- Ba<sub>2</sub>RhPd [P2<sub>1</sub>/m]: r²SCAN average partial charge on barium by Bader partitioning 1.11 e, average partial charge on rhodium by Bader partitioning -1.17 e, average partial charge on palladium by Bader partitioning -1.06 e
- Ca<sub>2</sub>CuRuO<sub>6</sub> [P2<sub>1</sub>/c], 600 K: r²SCAN a-axis κ<sub>ph</sub> within one 100 nm crystallite 2.2 W/m·K, lattice thermal conductivity κ<sub>L</sub> of an individual 100 nm crystallite along the b axis 2.2 W/m·K, phonon thermal conductivity in the c direction inside one 100 nm grain 2.3 W/m·K
- Sr<sub>2</sub>Ge<sub>3</sub>O<sub>8</sub> [C2/m]: HSE06 calculated minimum vertical gap between the valence and conduction bands 5.00 eV, calculated energy gap including spin-orbit interaction 4.67 eV
- La<sub>3</sub>Bi<sub>13</sub>Ti<sub>12</sub>O<sub>48</sub> [P1]: r2SCAN shifted to the HSE06 gap long-wavelength refractive index 2.34, ε<sub>∞</sub> 5.47, RI at 589 nm 2.42, Δn (long-wavelength limit) 0.038, birefringence (λ = 589 nm) 0.046, Abbe number (ν<sub>d</sub>) 24 [experiment: Bi3.25La0.75Ti3O12 (alloy): refractive index 2.39 (film, at 800 nm)]
- BaCu(CO<sub>3</sub>)F<sub>2</sub> [Pbcm], neutral vacant Cu site, μ_Cu at the Cu-rich limit: r²SCAN formation energy E<sub>f</sub> 2.69 eV
- HfSi<sub>2</sub>N<sub>4</sub> [R-3m]: HSE06+D3 E<sub>f</sub> -1.25 eV per atom
- TmMnFe<sub>5</sub>Sn<sub>6</sub> [Cmm2]: r²SCAN (remark: 4f moments left out) magnetic moment per atom 0.00 μ_B/atom
- marcasite-type iron diselenide, N replacing Se, at the defect's most favorable μ limit: r2SCAN with HSE06 band edges (remark: further charges may be stable) ΔH<sub>f</sub> (E<sub>F</sub> = E<sub>VBM</sub> + E<sub>g</sub>/2) 4.24 eV